Calculated properties

According to r²SCAN, Ca2InS2Br3 (C2/m) has a unit cell volume of 997.8 Å³, a number of formula units Z of 4 and a volume per atom of 31.18 Å³.
At the PBEsol level, Ti4AlC2Se (P-6m2) shows a unit cell volume (Z = 1) of 107.1 Å³.
According to PET-OMat-S (machine-learned potential), K<sub>5</sub>CuSb<sub>2</sub> (R-3m, rhombohedral) has a unit cell volume (hexagonal axes) of 883.6 Å³, a number of atoms in the cell of 24 and a volume per atom of 36.82 Å³.
At the MACE-MPA-0 (machine-learned potential) level, Sn3N4 (P31c) shows a cell volume V of 483.8 Å³, a number of formula units Z of 4 and a volume per atom of 17.28 Å³.
At the HSEsol level, TiIr2 (Pnma) shows a cell volume (Z = 4) of 169.0 Å³.
At the r2SCAN+rVV10 level, FeScAlCrTe<sub>6</sub> (P-31c, trigonal) shows a unit-cell volume of 525.0 Å³ and a number of atoms in the cell of 20.
According to PBE+rVV10L, IrSn2 (Fm-3m) has a conventional cell volume (Z = 4) of 262.1 Å³.
At the HSE06 level, MnPd<sub>2</sub>PtO<sub>6</sub> (Cmmm, orthorhombic) shows a unit-cell volume (Z = 2) of 221.2 Å³.
According to r²SCAN, La<sub>6</sub>InGe<sub>2</sub> (Immm, orthorhombic) has a unit-cell volume (Z = 4) of 1152 Å³.
According to MACE-MPA-0 (machine-learned potential), Cs<sub>2</sub>HfO<sub>3</sub> (Cmce, orthorhombic) has a cell volume (Z = 8) of 1240 Å³.
According to PET-MAD-S 1.6 (machine-learned potential), Hf<sub>2</sub>Ti<sub>2</sub>S<sub>7</sub>Se (Cm, monoclinic) has a unit-cell volume of 519.7 Å³, a number of formula units Z of 2 and a volume per atom of 21.66 Å³.
At the r²SCAN level, NaCl shows a cell volume V of 174.3 Å³ and a number of formula units Z of 4.
At the r²SCAN level, In2Al4PSb5 (Cm) shows a cell volume (24 atoms) of 712.9 Å³ and a volume per atom of 29.70 Å³.
According to HSE06, Sc<sub>2</sub>Pt<sub>4</sub>ZnCd (Cmmm, orthorhombic) has a unit cell volume of 261.6 Å³ and a number of atoms in the cell of 16.
At the r2SCAN+D3(BJ) level, Ti<sub>2</sub>Pt<sub>2</sub>S<sub>3</sub>Se<sub>5</sub> (Pm, monoclinic) shows a conventional cell volume of 250.1 Å³, a number of atoms in the cell of 12 and a volume per atom of 20.84 Å³.
At the r²SCAN level, Li<sub>7</sub>O<sub>2</sub> (P2<sub>1</sub>/m, monoclinic) shows a unit cell volume of 459.4 Å³ and a number of formula units Z of 4.
According to r²SCAN, RbPF<sub>6</sub> (P6<sub>3</sub>mc, hexagonal) has a volume of the conventional unit cell of 298.1 Å³ and a number of atoms in the cell of 16.
According to PBEsol, Ga<sub>3</sub>AsN<sub>2</sub> (Cmc2<sub>1</sub>, orthorhombic) has a unit cell volume (Z = 4) of 343.6 Å³ and a volume per atom of 14.32 Å³.
At the SevenNet-l3i5 (machine-learned potential) level, SiGe<sub>3</sub>O<sub>8</sub> (C2, monoclinic) shows a volume of the unit cell of 374.5 Å³ and a number of formula units Z of 2.
According to r²SCAN, In<sub>4</sub>SbAs<sub>3</sub> (I-42m, tetragonal) has a cell volume V of 963.2 Å³ and a number of formula units Z of 4.
According to MACE-MPA-0 (machine-learned potential), Sr2TiRuO6 (P4/mmm) has a volume of the unit cell of 124.5 Å³ and a number of atoms in the cell of 10.
At the r2SCAN+rVV10 level, Cu<sub>4</sub>Sn (R-3m, rhombohedral) shows a volume of the unit cell (hexagonal axes) of 199.7 Å³ and a number of formula units Z of 3.
According to r2SCAN+U+rVV10, Ca3Fe2Si3O12 (Ia-3d) has a unit cell volume (Z = 8) of 1744 Å³.
At the PET-OMat-S (machine-learned potential) level, Mn<sub>3</sub>Co<sub>6</sub>In<sub>2</sub>Sb (P-3m1, trigonal) shows a unit cell volume (12 atoms) of 160.4 Å³.
At the vdW-DF3-opt1 level, HfSeH<sub>2</sub> (R3m, rhombohedral) shows a conventional cell volume (hexagonal axes, Z = 3) of 141.7 Å³ and a volume per atom of 11.81 Å³.
At the r²SCAN level, Nb6InGa (R-3) shows a unit cell volume (hexagonal axes, 24 atoms) of 430.8 Å³.
According to PET-MAD-S 1.6 (machine-learned potential), SnSi4 (I-4m2) has a cell volume of 455.7 Å³ and a number of formula units Z of 4.
At the revTPSS level, antifluorite Mg2Ge (Fm-3m) shows a conventional cell volume (Z = 4) of 258.1 Å³.
According to MEAM (force field), PtNi<sub>2</sub> (Immm, orthorhombic) has a cell volume V (Z = 2) of 73.72 Å³.
According to HSE06, B4Al3NP6 (R3m) has a conventional cell volume (hexagonal axes, Z = 3) of 580.0 Å³.
At the r2SCAN+rVV10 level, MgCdNi<sub>4</sub>Ga<sub>2</sub> (Cmmm, orthorhombic) shows a volume of the conventional unit cell of 204.6 Å³, a number of formula units Z of 2 and a volume per atom of 12.79 Å³.
At the PBEsol level, SnAgIn (P4/nmm, tetragonal) shows a unit cell volume (Z = 2) of 133.9 Å³.